r2SCAN+rVV10 gives K3Pd2AuH7 [Pmmm] a transport spin polarisation P<sub>t</sub> (negative for minority spin) of 0.0 %, a v<sub>F</sub> (rms) of 11.29 10⁵ m/s, a smallest unscreened plasma frequency for any polarisation direction of 0.23 eV, a resistivity–mean free path product of 23.5 10⁻¹⁶ Ω m², a ρλ along the best axis of 12.7 10⁻¹⁶ Ω m² and a free-carrier plasma frequency along the direction where it is highest of 6.95 eV.
a learned potential, on a structure that the potential relaxed and DFT didn't predicts that hexagonal SrPt<sub>2</sub>Sn<sub>3</sub> [P6/mmm, no. 191] has a volume of the MLFF-optimized structure without DFT optimization of 22.88 Å^3/atom, a MLFF formation energy E<sub>form</sub> of the MLFF-optimised structure without DFT re-optimisation of -0.487 eV/atom and a ΔE<sub>MLIP</sub> vs. competing phases (MLIP-relaxed, not DFT-relaxed) of 234 meV atom⁻¹.